Computed values

r²SCAN+rVV10 with HSE06 band edges gives Ir(111) on BN(110) (zinc blende structure) a ΦBn of 3.31 eV.
r2SCAN predicts that Nb2Al3 (Fdd2) has a 4d-projected electron count per Nb site in the occupied bands of 4.5, a centroid of the occupied Nb 4d PDOS (EF = 0) of -2.30 eV, a 3p-projected electron count per Al site in the occupied bands of 2.1 and a centroid of the occupied Al 3p PDOS (EF = 0) of -3.68 eV.
r2SCAN gives Ca2Pd6As2P3 (I4/mmm) an imaginary part of the interband dielectric function at 0.5 eV of 49, an imaginary part of the interband dielectric function at 0.75 eV of 30, an imaginary part of the interband dielectric function at 1 eV of 20, an imaginary part of the interband dielectric function at 1.25 eV of 15, an imaginary part of the interband dielectric function at 1.5 eV of 14 and an imaginary part of the interband dielectric function at 2 eV of 11.
r²SCAN+rVV10 with HSE06 band edges gives Pm-3m SrTiO3(110) with a Cmc2_1 Sr2Nb2O7(010) overlayer a ΔEv (Sr2Nb2O7 relative to SrTiO3) of -0.725 eV and a ΔEc (Sr2Nb2O7 relative to SrTiO3) of -0.00863 eV.
r²SCAN+rVV10 with HSE06 band edges predicts that Er at the Pd position in PdSeO3 (No. 11) (remark: further charges may be stable; 4f levels left out) has a (+1/0) donor level above the valence band of 1.70 eV and a (+1/0) donor level below the conduction band of 1.15 eV.
Experiment gives SiO2 (quartz, P3121) at ambient pressure a refractive index of 1.555 (average index). Experiment gives SiO2 (α-quartz, P3121) at ambient pressure an exciton binding energy of 0.6 eV (single crystal, approximate, absorption edge minus first exciton peak). HSE06+BSE predicts that α-quartz SiO2 (P3221) (at 3 GPa) has a binding energy of the first direct exciton of 1.090 eV and a refractive index n at 589 nm with electron-hole interaction of 1.629.
MACE-MPA-0 (machine-learned potential) gives CrMoSi4C6 (P3m1) a ΔHf of 0.05 eV per atom.
r²SCAN with spin–orbit coupling predicts that holes in ZrMo2O8 (C2/m) has a peak relaxation-time-normalized power factor at 300 K of 12 ×10¹⁰ W/(m K² s), a peak relaxation-time-normalized power factor at 600 K of 23 ×10¹⁰ W/(m K² s) and a peak relaxation-time-normalized power factor at 900 K of 28 ×10¹⁰ W/(m K² s).